[BLYP] Ag₈Al (space group C2/m) (remark: doubtful: it includes the strain energy of another functional's geometry): heat of formation = 0.05 eV atom⁻¹